compound & case & theory & min(E$_{T}$ − E$_{V}$, E$_{C}$ − E$_{T}$) for the deepest defect level [eV] \\
\hline
β-NaFeO2-type ZnGeN$_{2}$ & interstitial Zn & r²SCAN, against HSE06's band edges & 0.17 \\